DFT-r2SCAN gives a neutral missing N atom in Ba₃B₂N₄ (P2₁2₁2₁, No. 19) a total magnetic moment change ΔM upon vacancy formation of 1 Bohr magnetons.

DFT-r2SCAN predicts that a neutral missing Pt atom in ErPtSi (Pnma, No. 62) (remark: 4f moments left out) has a total magnetic moment change ΔM upon vacancy formation of 0.00 Bohr magnetons.